DFT results

| Crystal | Symmetry | System | Theory | Remark | Result |
|---|---|---|---|---|---|
| V$_{2}$CoNiSi$_{2}$ | P$\bar{3}$m1 | 2/2 superlattice | PET-OMat-S (machine-learned potential) | - | volume 12 A^3/atom |
| WPt$_{9}$Cu$_{2}$ | P4/mmm | - | r2SCAN meta-GGA | - | ρλ product along the least favorable axis 13.7 ×10⁻¹⁶ Ω m² |
| Rb$_{2}$LiAuH$_{6}$ | I4/mmm | under uniaxial strain of +1% in the [100] direction, other dimensions fixed | RS-DDH | - | theoretical electronic band gap 4.5 eV |
| Pd$_{8}$Ga$_{2}$Ge | C2/m | - | r2SCAN meta-GGA | - | volume-normalised absorption cross-section of a small spherical particle in water over 400–700 nm 19 μm²/μm³; volume-normalised absorption cross-section of a small spherical particle in water over 700–1350 nm 5.6 μm²/μm³ |
| TcO3F | P21/c | electrons | r2SCAN + SOC | - | thermopower S with 1e+18 carriers/cm³ at room temperature -706 μV K⁻¹; thermopower S with 1e+19 carriers/cm³ at room temperature -508 μV K⁻¹; thermopower S with 1e+20 carriers/cm³ at room temperature -312 μV K⁻¹; thermopower S with 1e+21 carriers/cm³ at room temperature -133 μV K⁻¹ |
| Sr$_{3}$Co(CN)$_{3}$ | P6$_{3}$/m | - | r2SCAN + SOC | The undoped crystal's own electrons and holes change the coefficient by 10 μV/K or more up to 10¹⁸ per cm³ at 900 K, and the second set's often at heavier doping and lower temperature too. Those values hang on the gap, and on giving electrons and holes the same relaxation time. r2SCAN usually makes a gap too narrow. HSE06 gives these bands a gap of 1.68 eV | σ$_{aa}$/τ at zero doping and T = 900 K 0.0071 ×10¹⁸ per Ω m s; undoped conductivity σ along lattice vector c divided by scattering time τ at 900 K 0.0054 ×10¹⁸ per Ω m s |
| chalcopyrite silver aluminium sulfide | - | F-for-S substitution, at the allowed chemical potentials that minimize its formation energy | r2SCAN with HSE06 band edges | - | formation energy (charge +1, Fermi level at VBM) -0.03 eV; formation energy (charge 0, Fermi level at VBM) 2.66 eV; formation energy (charge -1, Fermi level at VBM) 4.49 eV |
| NbO2At | Cmcm | - | HLE17 | - | density of states within about 0.2 eV of the Fermi energy 0.130 states/eV per atom |
| ScIr$_{3}$B$_{3}$ | P6$_{3}$/m | - | r2SCAN meta-GGA | - | Sc 3d orbital occupancy per atom 1.9; normalized first moment of the occupied Sc 3d projected density of states about E$_{F}$ -3.58 eV; Ir 5d orbital occupancy per atom 7.9; normalized first moment of the occupied Ir 5d projected density of states about E$_{F}$ -3.65 eV; B 2p orbital occupancy per atom 2.5; normalized first moment of the occupied B 2p projected density of states about E$_{F}$ -5.04 eV |
| Ba$_{2}$W$_{2}$N$_{5}$ | C2/m | - | r2SCAN meta-GGA | - | elastic shear modulus 51.8 GPa; E-modulus 133 GPa; Poisson coefficient 0.29; density 7.80 g/cm^3; modulus of hydrostatic compression 97.2 GPa; elastic anisotropy index Aᵁ 0.95 |
| LiGd(CO3)2 | C2/c | - | r2SCAN shifted to the HSE06 gap | - | photon energy hν at the 1 per micron onset of direct absorption 7.03 eV; theoretical energy difference ΔE (absorption onset minus band gap) 0.36 eV; photon energy hν at the 10 per micron onset of direct absorption 8.39 eV; direct-transition absorption coefficient α(589 nm) 0.00 per μm; photovoltaic efficiency limit of a 0.5 μm film from direct optical transitions 0.0 % |
| ZrTa$_{2}$C$_{3}$ | P$\bar{3}$m1 | double counting: fixed, bands: pbesol, kelvin: 600 | PBEsol+DMFT at 600 K with a fixed double counting, paramagnetic | - | gap in the paramagnetic DMFT spectral function 0.0 eV; DMFT quasiparticle mass enhancement m*/m$_{b}$ 1.03; electronic specific heat coefficient γ per formula unit from dynamical mean-field theory 4.1 mJ/(mol K²); long-time μ$_{loc}$ (DMFT) 0.03 Bohr magnetons; DMFT instantaneous local magnetic moment 1.615 Bohr magnetons |